DFT results

Task: estimate the HSE06 result for ZrTi₃N₄O₂ (Cm).
Answer: average bond length from Ti to its 6 closest atoms 2.051 Å and average bond length from Zr to its 6 closest atoms 2.157 Å